Computed values

Ni4SiB (P21/m), (210) slab, treated as non-magnetic
functional: r2SCAN
work function φ: 5.06 eV

AgGeSiP3 (Cm), (100) slab, P termination above Ge
functional: r2SCAN
work function φ: 4.96 eV

intermetallic Fe2PtAu, slab model of the (110) surface, approx. thickness 8 Å, Ag instead of the outermost Au
functional: r2SCAN
work function φ: 4.68 eV

CaZr2N3 (calcium zirconium nitride) (P-3m1), (01-12) slab
functional: r2SCAN
work function φ: 1.92 eV

intermetallic CeZn3 (Pnma), (101) slab, Zn termination above Ce
functional: r2SCAN
work function φ: 3.47 eV

intermetallic SmAu2Al2 (P4/nmm), (001) slab, Sm termination above Au
functional: r2SCAN
work function φ: 2.61 eV

intermetallic Ir3Pt (R-3m), (11-20) slab, 4.1 Å thin film
functional: PBEsol
work function φ: 5.07 eV

intermetallic YPdIn (P-62m), (10-10) slab, half a plane of YPdIn termination above In
functional: r2SCAN
work function φ: 3.85 eV

Hf5Al2C3 (hafnium aluminum carbide) (R-3m), (0001) slab, Al termination above Hf and C
functional: r2SCAN
work function φ: 4.21 eV

AgCu (P4/mmm), (110) surface, 8.2 Å film
functional: vdW-DF-C09
work function φ: 4.42 eV

Sc5Ga2Sb (scandium gallium antimonide) (Cmcm), (112) slab
functional: r2SCAN+rVV10
work function φ: 3.78 eV

eta-Nb3Fe3N, (110) slab, Fe termination above 2 Nb
functional: r2SCAN
work function φ: 3.80 eV

Cu4Zn3As2 (copper zinc arsenide) (I4/mmm), (001) slab
functional: r2SCAN+D4
work function φ: 4.64 eV

Sc3SiS2 (Immm), (130) surface
functional: r2SCAN
work function φ: 3.42 eV

intermetallic TaMo2 (P-3m1), (01-11) slab
functional: r2SCAN
work function φ: 4.59 eV

WRuSi (tungsten ruthenium silicide) (Pnma), (112) slab
functional: r2SCAN
work function φ: 4.72 eV